First-principles data

formula & symmetry & system & functional & PBEsol energy relative to the mixture of competing phases [meV atom⁻¹] \\
\hline
AlB$_{2}$ & P6/mmm, no. 191 & compare: mixture & PBEsol against the same mixture relaxed again & 2 \\